Task: estimate the r2SCAN+rVV10 result for triclinic NpH3CPO5 [P-1, No. 2].
Answer: average QTAIM charge of Np 2.94 e, average QTAIM charge of H 0.09 e, average QTAIM charge of C -0.80 e, average QTAIM charge of P 3.66 e and average QTAIM charge of O -1.22 e

Q: What does r2SCAN+rVV10 give for rhombohedral PuHCl [R-3m, No. 166]?
A: The energy separation to the next valence band of the same spin is 0.41 eV.